Task: estimate the r2SCAN result for IrZnBi (I4/mmm).
Answer: DOS(E_F) (with SOC) 0.39 per eV per atom

Q: What does r2SCAN give for NiAuAl4 (P4/mmm)?
A: The DOS(E_F) (with SOC) is 0.33 per eV per atom.

Q: What does r2SCAN give for SrBi2InO6 (R3)?
A: The DOS(E_F) (with SOC) is 0.16 per eV per atom.

Task: estimate the r2SCAN result for TlRuOsO6 (Ima2).
Answer: DOS(E_F) (with SOC) 0.25 per eV per atom

Q: What does r2SCAN give for Y6Pt2N (P21/c)?
A: The DOS(E_F) (with SOC) is 0.96 per eV per atom and the E_coh (SOC) is 5.47 eV per atom.

Task: estimate the r²SCAN+rVV10 result for TiTeS (R-3m).
Answer: DOS(E_F) (with SOC) 0.30 per eV per atom

Q: What does r2SCAN give for Sr2Ir4InSb3 (P-4m2)?
A: The DOS(E_F) (with SOC) is 0.50 per eV per atom.

Q: What does r2SCAN give for HfRh2Al5 (I4/mmm)?
A: The DOS(E_F) (with SOC) is 0.47 per eV per atom and the E_coh (SOC) is 5.09 eV per atom.